Calculated properties

According to HSE06 hybrid DFT, MgHfSe3 (space group Cmc21, No. 36) has a theoretical band gap of 2.05 eV.
According to HISS, Nb2RhSi2 (space group P4/mbm, No. 127) has a theoretical band gap of 0.00 eV.
According to r2SCAN meta-GGA, BiCuSe (space group Pmn21, No. 31) has a theoretical band gap of 0.00 eV.
At the rSCAN level, AlBNP (space group Pmm2, No. 25) (uniaxial strain ∥ [001]: +2.4%, transverse dimensions constant) shows a theoretical band gap of 0.00 eV.
At the HSE06 hybrid DFT level, Bi2MgO6 (space group P-31m, No. 162) shows a theoretical band gap of 2.14 eV. As measured, Bi2MgO6 (P42/mnm) has an optical gap of 1.61 eV (diffuse reflectance).
At the DD-RSH-CAM with spin-orbit coupling level, AgNbO3 (space group R3c, No. 161) shows a theoretical band gap of 4.16 eV. Experimentally, AgNbO3 (phase not stated) has a band gap of 2.8 eV (approximate).
According to r²SCAN+U, Ni4Ta2O9 (space group P-3c1, No. 165) has a theoretical band gap of 3.57 eV.
According to HSE06 hybrid DFT, BaLaMnN4 (space group P21/m, No. 11) has a theoretical band gap of 2.06 eV.
At the MS-B86bl level, Y3AgZn2 (space group P4/mmm, No. 123) shows a theoretical band gap of 0.00 eV.
At the DFT-LDA level, Pb4CdS3Se2 (space group R3m, No. 160) shows a theoretical band gap of 0.37 eV.
According to HSE06 hybrid DFT, Ba2ZnP2 (space group Ibam, No. 72) has a theoretical band gap of 1.26 eV.
At the HSE06 hybrid DFT level, K3Rh2Cl9 (space group P63/mmc) shows a theoretical band gap of 2.94 eV.
According to HSE06 hybrid DFT, ordered InAs0.25P0.75 (space group I-42m, No. 121) has a theoretical band gap of 1.10 eV.
At the HSE06 hybrid DFT level, Ti3S5Se (space group Cm, No. 8) (remark: doubtful) shows a theoretical band gap of 0.38 eV.
According to BEEF-vdW, MgCdCu2Te4 (space group I-4m2, No. 119) has a theoretical band gap of 0.00 eV.
At the r2SCAN meta-GGA level, RuRhGaGe (space group F-43m, No. 216) shows a theoretical band gap of 0.00 eV.
According to r2SCAN meta-GGA, ZrN (space group P63/mmc, No. 194) has a theoretical band gap of 0.00 eV. Measurements on ZrN (phase not stated) find a band gap of 0 eV (metallic, no gap).
According to HSE06 hybrid DFT, C10H10AgN3O5 (space group P-1, No. 2) has a theoretical band gap of 3.92 eV.
At the r2SCAN meta-GGA level, K3La(AsO4)2 (space group P21, No. 4) shows a theoretical band gap of 4.90 eV.
At the r²SCAN+rVV10 level, Cd6Zn(SH)S6Cl (space group Pmn21, No. 31) shows a theoretical band gap of 1.80 eV.
According to HSE06 hybrid DFT, Tl2LaAcSe4 (space group P2/m, No. 10) has a theoretical band gap of 2.18 eV.
According to r²SCAN+U, K3Cu2HP4O14 (space group P-1, No. 2) has a theoretical band gap of 2.69 eV.
At the r2SCAN meta-GGA level, Y4CoSe3 (space group Pm-3m, No. 221) shows a theoretical band gap of 0.00 eV.
According to HSE06 hybrid DFT, C12H10Br2O6 (space group P21/c) has a theoretical band gap of 2.80 eV.
At the DSH level, TiGeSi2O8 (space group Immm, No. 71) (-1.6% biaxial strain parallel to (001)) shows a theoretical band gap of 5.05 eV.
At the AM05 level, NiInBi (space group P63mc, No. 186) shows a theoretical band gap of 0.00 eV.
At the HSE06 hybrid DFT level, BaMgN12 (space group F222, No. 22) shows a theoretical band gap of 4.41 eV.
At the HSE06 hybrid DFT level, NaLa2WO6 (space group P21/c, No. 14) shows a theoretical band gap of 1.71 eV.
At the r2SCAN meta-GGA level, ZrNb2Mn3 (space group I4/mmm) shows a theoretical band gap of 0.00 eV.
At the PBEsol0 level, MgScIrGe (space group F-43m) shows a theoretical band gap of 1.52 eV.
At the r2SCAN meta-GGA level, Ba2Pt2Ge (space group C2/c, No. 15) shows a theoretical band gap of 0.00 eV.
At the r2SCAN meta-GGA level, GdOsIrSi2 (space group I-4m2, No. 119) shows a theoretical band gap of 0.00 eV.